Ta2O3F3 [I213] | PBEsol | calculated energy band gap: 0.00 eV
KCrSnS4 [Pm] | r2SCAN | ΔE to next VB (same spin): 0.00 eV
TiScLa₂S₆ [#14] | r2SCAN | ΔE to next VB (same spin): 0.00 eV
PdSm₄O₇ [#2] | r2SCAN | G-modulus: 64 GPa | Young's modulus E: 168 GPa
Co₃La₂SrO₉ [#15] | r²SCAN+U | O 2p orbital occupancy per atom: 5.0 | barycentre of the filled part of the O 2p band referenced to the Fermi energy: -3.07 eV
LaSO₄Cl [#14] | r2SCAN | stiffness coefficient c46: -5.1 GPa
Mg2Hg2SSe3 [P3m1] | GLLB-SC | harmonic average of the effective mass of holes over crystal directions: 0.250 m_0
Pt₃MgNa₂ [#194] | r2SCAN | G-modulus: 43 GPa | Young's modulus E: 112 GPa
Al4GaNP4 [Imm2], -2% uniaxial strain along [001] | LDA | effective mass of electrons: 0.20 m_0
AlGa₂InP₄ [#111] | DD-r²SCANH | calculated lowest direct band-gap energy E_dir: 2.376 eV
MnCaO₂ [#59] | r²SCAN+U | mean phonon frequency ⟨ω⟩ for Ca atoms: 254 cm⁻¹ | mean phonon frequency ⟨ω⟩ for Mn atoms: 170 cm⁻¹ | mean phonon frequency ⟨ω⟩ for O atoms: 350 cm⁻¹
Ni₄LaAs₃ [#123] | r2SCAN | worst-axis ρ0λ: 18.5 ×10⁻¹⁶ Ω m²
SnSc₂YN [#123] | r2SCAN | Sn 5p orbital occupancy per atom: 3.3 | barycentre of the filled part of the Sn 5p band referenced to the Fermi energy: -2.96 eV | N 2p orbital occupancy per atom: 4.2 | barycentre of the filled part of the N 2p band referenced to the Fermi energy: -4.51 eV
ScPSe₄ [#12], temp. 300 K | r²SCAN+rVV10 | force from third-order IFCs as % of that from second-order IFCs at classical thermal displacements: 18 | percent 4-phonon contribution to τ⁻¹ of heat-carrying phonons: 12 | tunnelling contribution as a percentage of thermal conductivity: 6
NbTa₂O₇F [#65], mobile electrons | r²SCAN + SOC | peak relaxation-time-normalized power factor at 300 K: 11 ×10¹⁰ W/(m K² s) | peak relaxation-time-normalized power factor at 600 K: 27 ×10¹⁰ W/(m K² s) | peak relaxation-time-normalized power factor at 900 K: 43 ×10¹⁰ W/(m K² s)
olivine-type Mg₂SiSe₄, selenium-site vacancy (V_Se), Wyckoff position 8d at (0.17, 0.52, 0.25) | HSE06 (remark: further charges may be stable) | E(2+/+) - E_VBM: 0.99 eV | E_CBM - E(2+/+): 2.07 eV | E(+/0) - E_VBM: 1.18 eV | donor ionization energy (+/0): 1.88 eV
Y2Pd2PBiO2 [P4mm] | PBEsol (remark: without LO-TO splitting) | highest-frequency Γ mode without LO–TO splitting: 517 cm⁻¹
GaMg₂BaGe [#107] | r2SCAN | worst-axis ρ0λ: 37.3 ×10⁻¹⁶ Ω m²
AuPt₂B₂ [#139] | r2SCAN | mean atomic volume: 12.8 Å3/atom
Pb₂NiBa [#63] | SevenNet-l3i5 (machine-learned potential) | Voigt–Reuss–Hill shear modulus: 5.14 GPa | VRH-averaged elastic modulus E: 14.83 GPa | Hill-averaged Poisson ratio: 0.442 | longitudinal wave speed cL in a polycrystal: 2.392 km s⁻¹ | transverse wave speed cT in a polycrystalline solid: 0.774 km s⁻¹ | Debye temperature from elastic constants: 84.89 K
WNb₄Ge₃ [#140] | PET-OMat-S (machine-learned potential) | bulk modulus K: 185 GPa
TiPbBa₂O₆(100) surface [#225] | r2SCAN | surface energy per unit area: 1.02 J/m²
Bi₂In₄S₉(001) contacted by HfRu(110) | r²SCAN+rVV10 with HSE06 band edges (remark: this method failed a lab check: a barrier's change between two metals on one substrate) | p-type SBH: 1.95 eV
CuLaAsP [#44] | r2SCAN | interband ε2 averaged over 800–2500 nm: 10
AgPd₂La₂ [#65] | PBEsol | mean atomic volume: 23.5 Å3/atom
FeTlRb₂O₄ [#82] | r²SCAN + SOC | MCA constant: -0.25 MJ/m³ | magnetocrystalline energy: -0.24 meV per magnetic atom
ZrTh₃Sr₄N₈ [#166] | r2SCAN | average net Bader charge per Sr atom: 1.43 e | average net Bader charge per Th atom: 2.33 e | average net Bader charge per Zr atom: 2.29 e | average net Bader charge per N atom: -1.88 e
GaAgGeO₄ [#82], temp. 300 K | r2SCAN | median MFP of heat-carrying phonons: 17 nm | median heat-carrier speed: 1.8 km s⁻¹ | median phonon lifetime (heat-carrying modes): 9.7 ps
ordered ScAs₀.₅P₀.₅ [#166] | PBEsol | bulk modulus K: 99 GPa
Fe₅NiO₈ [#12] | r²SCAN+U shifted to the HSE06 gap | calculated onset energy in excess of the band gap Eg: 0.56 eV | photon energy hν at the 10 per micron onset of direct absorption: 1.51 eV | direct absorption coefficient at 589 nm: 0.70 per μm | η_max of an ideal 0.5 μm thick solar cell (direct transitions only): 14.4 %
Ru₂Nb₂SbAs [#6] | r2SCAN | mean atomic volume: 18.5 Å3/atom
BaY2O4 [Cmcm] | HSE06 | calculated max. energy gap near EF: 4.434 eV | calculated energy of the lowest unoccupied state relative to the highest occupied state: 4.434 eV